hexagonal La(0001) on top of hexagonal WSe$_{2}$(0001) by r2SCAN+rVV10 => shortest distance across 3.03 Å, interface dipole -0.80 eV
tetragonal Ti$_{5}$Si$_{4}$(001) on top of tetragonal BPO$_{4}$(100) by r2SCAN+rVV10 => shortest distance across 1.98 Å, interface dipole -1.93 eV
tetragonal TaO$_{2}$(110) on top of tetragonal Sr$_{3}$Ti$_{2}$O$_{7}$(001) by r2SCAN+rVV10 => shortest distance across 1.83 Å, interface dipole 2.19 eV
cubic C(110) on top of tetragonal BaTe$_{2}$(112) by r2SCAN+rVV10 => shortest distance across 2.27 Å